Calculated properties

Crystal, Space group, Case, Functional, Result
CsCu₃O₂, "P3̄m1, No. 164", T = 300 K, r2SCAN meta-GGA, lattice thermal conductivity (a) 1.6 W/(m K); lattice thermal conductivity (b) 1.6 W/(m K); lattice thermal conductivity (c) 0.51 W/(m K)
Nb₃Sn(100) (Pm3̄n) grown on CuSe₂(010) (Pnnm), -, -, r2SCAN+rVV10, work of separation 3.31 J/m²; shortest distance across 2.46 Å; contact potential -1.57 eV
Pd₂Au₃Zn₄, "C2/m, No. 12", -, r2SCAN meta-GGA, "electrons per atom (filled shells, Pd 4d) 9.6; band centre from the Fermi level (filled shells, Pd 4d) -3.11 eV; electrons per atom (filled shells, Au 5d) 9.8; band centre from the Fermi level (filled shells, Au 5d) -5.07 eV; electrons per atom (filled shells, Zn 3d) 10; band centre from the Fermi level (filled shells, Zn 3d) -7.71 eV"
FeSeS, "P2₁3, No. 198", "(001)-oriented surface, 8.3 Å thick", HSE12, surface ionization energy 6.25 eV